Computed values

tetragonal Hg5 Ti3 Zr1 (I4mm, #107) | DFT (PBEsol) (remark: the magnetic order is undecided) | net magnetic moment: 0.00 μB per atom
TiTaH7As4O18 (P1) | DFT (r2SCAN) | net magnetic moment: 0.00 μB per atom
β-beryllium nitride | r2SCAN+rVV10 | net magnetic moment: 0.00 μB per atom
BiPtBr (P4/nmm) | r2SCAN+rVV10 | net magnetic moment: 0.00 μB per atom